Computed values

- AlGa2PN2 in Imm2: PBEsol minimum optical phonon frequency ω_min at the Γ point (imaginary modes negative) 128.8 cm-1, average linear thermal expansion coefficient at 300 K 4.141 ×10⁻⁶ K⁻¹, average Grüneisen parameter at 300 K 0.748, Cp(300 K) 115.44 J/(mol K), S(298.15 K) 114.72 J/(mol K)
- AgSBr3 in P-1: r2SCAN+rVV10 formation energy relative to the convex hull 48 meV/atom, cohesive energy (E_coh) 2.30 eV/atom, total DOS at the Fermi energy 0.28 per eV per atom, γ_band 3.30 mJ/(mol K²), density 4.58 g cm⁻³